DFT results

| Compound | Symmetry | Method | Partial DOS of Zr 4d states at E_F per eV and Zr atom | Partial DOS of Si 3p states at E_F per eV and Si atom | Partial DOS of P 3p states at E_F per eV and P atom |
|---|---|---|---|---|---|
| Zr6Si2P | P-62m | r²SCAN | 0.33 | 0.096 | 0.024 |